With r2SCAN+rVV10, we obtain for GaGeHgLiP₄ (I4̄, No. 82) a cell volume (Z = 2) of 376.8 Å³ and a volume per atom of 23.55 Å³.

With rigid-ion Morse (force field), we obtain for Ba₂O₆TiZr (Fm3̄m, No. 225) a cell volume (40 atoms) of 548.4 Å³.

Calculations on Fe₂O₄Pb (P2₁, No. 4) with r2SCAN+U yield a cell volume of 433.7 Å³ and a number of atoms in the cell of 28.

Calculations on N₂TaV (Imm2, No. 44) with PBEsol yield a cell volume of 76.62 Å³ and a number of atoms in the cell of 8.